r²SCAN gives SrSiB$_2$O$_6$ (R$\bar{3}$, #148) a V$_{zz}$ at the B nucleus of 2.86 ×10²¹ V/m², a B-site field-gradient asymmetry parameter of 0.00, a magnitude of e²qQ/h at the B site of 2.80 MHz, a frequency of the uppermost B NQR line of 1.40 MHz, a V$_{zz}$ at the O nucleus of 8.41 ×10²¹ V/m² and an O-site field-gradient asymmetry parameter of 0.86.
r²SCAN gives Ca$_3$SeO$_6$ (P2$_1$/c, #14) an elastic stiffness constant C$_{46}$ of -10.8 GPa.
r2SCAN+rVV10 predicts that TaIn$_{15}$Ag$_{16}$Te$_{24}$Se$_8$ (P1, #1) (remark: the magnetic order is undecided) has a largest site-resolved magnetic moment of 0.90 Bohr magnetons, a volume magnetization μ$_{0M}$ of 0.01 T and an energy of the lowest non-ferromagnetic order relative to the ferromagnetic state of 0.0 meV per magnetic atom.
r²SCAN predicts that AuTa2S4 (Imm2) has a maximum ρλ over the transport axes of 39.3 ×10⁻¹⁶ Ω m².